When Al1 Ca1 Si1 (space group I4_1md, No. 109) (element: Al) is calculated with PBEsol, harmonic, the DFT-PBEsol per-axis ⟨u²⟩^(1/2) of Al at T = 298 K is 0.174 Å. We ran PBEsol, harmonic on L12 YAl3 (element: Al) and found that its DFT-PBEsol per-axis ⟨u²⟩^(1/2) of Al at T = 298 K is 0.089 Å.